At the DFT-r2SCAN level, olivine-type GeNaO₄Tm (evaluated at temperature T = 600 K) shows a cubic force at classical thermal amplitudes (% of harmonic) of 22, a Γ_4ph as a percentage of Γ_total for heat-carrying phonons of 9 and a wave-like tunneling share of κ_L in percent of 16.